Computed values

At the r²SCAN with HSE06 band edges level, a vacancy on the Na sublattice (VNa) in Na2MgSi5O12 pyroxene (site 2e at 0 0.05 0.25) (remark: further charges may be stable) shows a no-phonon line energy for electron trapping by the defect in charge state 0 of 5.20 eV, a relaxation energy for electron capture in charge state 0 of 1.78 eV, a mean phonon energy Eph for capture of an electron by the 0 charge state of 71 meV, a lower-bound Huang-Rhys factor for capture of an electron by the defect with charge 0 of 24.9, a configuration-coordinate crossing-point barrier for electron capture by the 0 charge state of 1.65 eV and a peak emission energy Eem for electron capture at charge 0 (if radiative) of 3.43 eV. According to r2SCAN, tetragonal yttrium palladium platinum silicide Y2PdPt3Si4 (P-4m2, #115) has a partial DOS of Y 4d states at EF per eV and Y atom of 0.65, a partial DOS of Pd 4d states at EF per eV and Pd atom of 0.37, a partial DOS of Pt 5d states at EF per eV and Pt atom of 0.27 and a partial DOS of Si 3p states at EF per eV and Si atom of 0.34. At the r2SCAN level, a random alloy of Zn0.867Sn0.133S (F-43m) (remark: The cell didn't keep the structure that is given, since its atoms moved up to 1.1 Å from their sites, so its values are those of a distorted form) shows an energy of mixing of 34.9 meV/atom, an interaction parameter of mixing Ω_mix of 0.603 eV per shared site, a volumetric mass density of 4.21 g/cm3 and a (V − V_Vegard)/V_Vegard of -2.7 %. According to r²SCAN+U+rVV10, tetragonal silver cobalt iodide Ag2CoI4 (I-42m, #121) has a Co spin moment magnitude (with SOC) of 2.58 Bohr magnetons. According to r2SCAN, tetragonal lanthanum cobalt nickel arsenide La2Co3NiAs4 (P-4m2, #115) has a magnetic moment per atom of 0.0 μ_B/atom. At the r²SCAN + spin-orbit coupling level, hexagonal Yb-Mg-Ga compound YbMgGa4 (P-6m2, #187) (remark: The undoped crystal's own electrons and holes change the coefficient by 10 μV/K or more up to 10²¹ per cm³ at 300 K, up to 10²¹ at 600 K and up to 10²¹ at 900 K, and the second set's often at heavier doping and lower temperature too. Those values, of which some even have their sign reversed, hang on the overlap, and on giving electrons and holes the same relaxation time. r2SCAN can close a real gap. HSE06 gives these bands no gap) shows an intrinsic carrier density at 300 K of 1.2e+21 cm⁻³, an intrinsic carrier density at 600 K of 1.6e+21 cm⁻³ and an intrinsic carrier density at 900 K of 2.1e+21 cm⁻³. At the r²SCAN+U level, monoclinic rubidium manganese protactinium oxide Rb3Mn2PaO8 (C2, #5) shows a local magnetic moment on Mn of 2.32 Bohr magnetons and a local magnetic moment on Pa of 0.07 Bohr magnetons. According to r2SCAN, rhombohedral Sc-Zn-In-Ga compound Sc4Zn2InGa (R-3m, #166) has a plasma frequency ωp of 2.79 eV, an RMS Fermi velocity of 2.85 ×10⁵ m/s, a ρ0 × λ of 20.2 ×10⁻¹⁶ Ω m², a minimum unscreened plasma frequency of 2.56 eV, a highest plasma frequency ωp in any direction of 2.90 eV and a product of resistivity and electron mean free path along the most favourable axis of 18.8 ×10⁻¹⁶ Ω m². At the GAM level, a (110) film of Sr2PdAg (about 13 Å thick, with Au for the outermost Ag) (remark: doubtful) shows a density of states within about 0.2 eV of the Fermi energy of 0.483 states/eV per atom. At the r2SCAN level, ThCr2Si2-type SrCo2Si2 shows a worst-axis ρ0λ of 21.1 ×10⁻¹⁶ Ω m². At the r²SCAN and r²SCAN+rVV10 level, orthorhombic AlSbSe3 (Cmc21, #36) (remark: signs depend on the cell's orientation) shows an ionic Pockels tensor component r33^ion of 4.10 pm/V, an ionic Pockels tensor component r42^ion of 2.10 pm/V, an ionic Pockels tensor component r23^ion of 1.63 pm/V, an ionic Pockels tensor component r51^ion of -2.48 pm/V and an ionic Pockels tensor component r13^ion of -0.38 pm/V. According to r2SCAN, tetragonal BaUON2 (P4/mmm, #123) has an effective hole mass parallel to the ab plane of 0.25 m_e and a hole effective mass along the c axis of 29 m_e. According to r2SCAN, tetragonal lanthanum cobalt palladium arsenide LaCoPdAs2 (P4/nmm, #129) has a principal EFG component Vzz at the La site of -1.21 ×10²¹ V/m², an EFG asymmetry parameter η at the La site of 0.00, a magnitude of the La quadrupole coupling constant of 6.03 MHz, a frequency of the uppermost La NQR line of 1.29 MHz, a principal EFG component Vzz at the Co site of -4.39 ×10²¹ V/m² and an EFG asymmetry parameter η at the Co site of 0.00. At the r2SCAN level, monoclinic Sr-Ca-Ag compound Sr3Ca2Ag4 (C2/m, #12) shows a bulk modulus K of 26 GPa. According to r2SCAN, cubic platinum antimonide PtSb2 (Fm-3m, #225) has a volumetric mass density of 10.14 g/cm3, an average nearest-neighbour interatomic distance of 2.857 Å, a length of lattice vector a of 6.598 Å and a ⟨dNN⟩ (Sb site, 4-fold coordination) of 2.857 Å. Measurements on PtSb2 (Pa-3) find a density of 10.964 g/cm³ (300 K). At the evGW0@r²SCAN level, Bi substituting for Si (BiSi) in MgSiO3 post-perovskite (25% Bi) (remark: doubtful) shows a computed max. energy gap near EF of 2.963 eV. Measurements on undoped MgSiO3 (enstatite, Pbca) find a band gap of 8.8 eV (300 K, normal-incidence specular reflectance).